DFT results

Formula, Symmetry, Theory, Result
Li2CdSiSe3Te, "Cm, monoclinic", HSE06, unit cell volume (Z = 2) 406.8 Å³
Hf2Ta3Pt, "R-3m, rhombohedral", HSE06, "unit-cell volume (hexagonal axes, Z = 3) 345.0 Å³; volume per atom 19.17 Å³"